Ac2ReO5 (I4/m) was studied in r2SCAN, where its volume equals 16.3 Å³ per atom.